HISS predicts that MgSnCu4 (F-43m) has a unit-cell volume (Z = 4) of 349.3 Å³ and a volume per atom of 14.56 Å³.
SevenNet-0+D3(BJ) (machine-learned potential) gives InTe (R3m) a unit-cell volume (hexagonal axes, 12 atoms) of 424.6 Å³.
MACE-MPA-0 (machine-learned potential) predicts that L11 PdPt (R-3m) has a unit-cell volume (hexagonal axes, Z = 3) of 92.71 Å³.
revTPSS predicts that CdSnMgO3 (Pmm2) has a unit-cell volume (Z = 2) of 208.5 Å³ and a volume per atom of 17.37 Å³.